DFT results

[DFT-HSE06] Hg1 Mn1 O2 Se2 Sr2 in #8: net moment = 0.00 μB/formula unit
[r2SCAN+rVV10] Ag1 Cd2 In1 S4 in #31: total spin moment = 0.00 μB per formula unit
[r2SCAN+rVV10] Be1 Bi1 Li1 in #62: total magnetic moment per formula unit = 0.00 μB
[r2SCAN+rVV10] Al2 Ge1 Sn2 Te8 Zn7 in #115: total spin moment = 0.00 μB per formula unit
[DFT-PBE] LaCo2As4 in Fddd (remark: another spin order may be lower): magnetic moment = 1.14 μB per formula unit
[DFT-r2SCAN] C1 Hf2 Ta1 in #2: total magnetic moment per formula unit = 0.00 μB
[DFT-r2SCAN] Fr(O2)4 in Immm: total spin moment per formula unit = 1.00 μB
[DFT-r2SCAN] Co2 Hf2 N5 Nb1 in #10: net magnetic moment = 0.00 μB/formula unit
[OFR2] Fe3 Mn1 in #221: total magnetic moment per formula unit = 11.36 μB
[BEEF-vdW] Fe1 Ir1 Ni6 in #164 (remark: another spin order may be lower): magnetic moment = 7.35 μB/formula unit
[r2SCAN+U] Mn2 O9 Sc1 Sr3 in #164: magnetic moment = 7.00 μB/formula unit
[RPBE] Ag1 Gd1 Ge1 in #189 (remark: in its own antiferromagnetic order): total spin moment = 0.00 μB/formula unit